Computed values

orthorhombic GaTb (Cmcm) by DFT (r2SCAN) => μ_Tb (excl. 4f moments) 0.09 Bohr magnetons
tetragonal terbium chromate(V) (I4$_1$/amd) by DFT (r2SCAN) => μ_Cr (excl. 4f moments) 0.77 Bohr magnetons